First-principles data

Sr3ZnRhO6 (R-3c), Zn 2p XPS peak, reference: zinc, in space group 194
functional: DFT-r2SCAN
initial-state contribution to the core-level shift: -2.84 eV